Computed values

According to r2SCAN+rVV10, Ca3 La5 Se8 (No. 166) has an ε′(633 nm) of 1.3 and an imaginary dielectric function ε2(633 nm) of 2.7.

According to r2SCAN, Bi1 Si2 Sr5 (No. 140) has a mean atoms-in-molecules (AIM) basin volume for Sr of 23.4 Å^3, a mean atoms-in-molecules (AIM) basin volume for Si of 42.4 Å^3 and a mean atoms-in-molecules (AIM) basin volume for Bi of 62.4 Å^3.

At the PBEsol level, Ir1 La1 Sn3 (No. 107) shows a second-order elastic constant C33 of 138.5 GPa, a second-order elastic constant C44 of 14.06 GPa, a Hill-averaged Poisson ratio of 0.367, a vL (polycrystal) of 3.662 km s⁻¹, an isotropic aggregate VS of 1.677 km s⁻¹ and a θD from elastic constants of 193.3 K.

According to PET-OMat-S+D3(BJ) (machine-learned potential), Al1 Co1 Mn1 Ta1 (No. 216) (+2.4% biaxial strain in the (110) plane, other dimensions held) has a ΔE vs. the undeformed cell of 22.81 meV/atom and a mean in-plane stress (negative in compression) of 11.23 GPa.

According to r2SCAN+rVV10, Ca1 Cl4 K1 Rb1 (No. 107) has an energy separation between the two highest valence bands of 0.00 eV.

At the PBEsol level, Mg3Cu4S5Se2 (R3m) shows a frequency of the lowest Γ-point optical mode (negative values denote imaginary frequencies) of 15.91 1/cm.

At the r2SCAN+rVV10 level, As2 Be1 (No. 98) shows a density of 4.91 g/cm³, a formation energy with respect to competing phases of 244 meV/atom and an E_coh per atom of 3.33 eV per atom.

According to r2SCAN, Ag2 Sm1 Zn1 (No. 15) has a formation energy from the elements of -0.2 eV per atom.